Computed values

| crystal | symmetry | method | result |
|---|---|---|---|
| ScAl₂B₆ | P6/mmm, #191 | PBEsol | cell volume per atom 8.8 Å³ per atom |
| BaSrSeS | R3m | r2SCAN | r2SCAN-calculated ε_inf 4.57 |